Compound, Space group, System, Method, Remark, Result
GaAl5SbAs5, "Pmm2, #25", under +1.5% shear between [100] and [010], r²SCAN, doubtful, conduction-band effective mass 0.30 m0
AgCu2SbS4, "I-42m, #121", "Si(Sb) defect, in the growth regime where the defect forms most readily", r²SCAN with HSE06 band edges, further charges may be stable, formation energy with the Fermi level at midgap 0.24 eV
NiPd4In5, P4/mmm, -, r²SCAN, -, Ni 3d partial density of states at the Fermi level per eV per Ni atom 0.55; Pd 4d partial density of states at the Fermi level per eV per Pd atom 0.19; In 5s partial density of states at the Fermi level per eV per In atom 0.070; In 5p partial density of states at the Fermi level per eV per In atom 0.28
C22H24N2NiO8, "P-1, #2", -, HSE06, -, calculated minimum direct energy gap 3.08 eV
hexagonal ZnS (0001)A [4H polytype] with a SiO2 (110) (I-42d) overlayer, -, -, r²SCAN+rVV10, -, smallest cross-interface atomic separation 1.84 angstrom
CsCuHfTe3, Cmcm, -, r²SCAN, -, net spin moment 0.00 μB per atom
TaTi5C2, "Pm, #6", -, PBEsol, -, density 6.447 g/cm3; mean NN distance 2.087 angstrom; unit-cell parameter a 3.067 angstrom; unit-cell parameter b 4.155 angstrom; lattice parameter c 8.981 angstrom; β angle of the conventional unit cell 90.23 deg
CsRb2CeCl6, "R3, #146", -, MACE-MPA-0 (machine-learned potential), -, lowest ω_opt(Γ) (< 0 if imaginary) 44.19 cm-1
YNi4Zn (111), "F-43m, #216", -, RPBE, -, H adsorption energy (RPBE) -0.75 eV; N adsorption energy (RPBE) -0.60 eV; RPBE adsorption energy difference E_ads(H) − E_ads(N) -0.15 eV
TlCdVBr6, C2, -, HSE06, -, calculated band gap 2.11 eV
Y3Pd2Ge4, "C2/m, #12", -, r²SCAN, -, germanium 4p occupation number per atom 3.0; band center ε_4p − E_F of occupied Ge states -2.92 eV
titanium oxybromide, "Pmmn, #59", at T = 300 K, r²SCAN+U+rVV10, -, κ_ph ∥ a 12 W/(m K); phonon thermal conductivity along b 15 W/(m K); κ_L along c 1.3 W/(m K)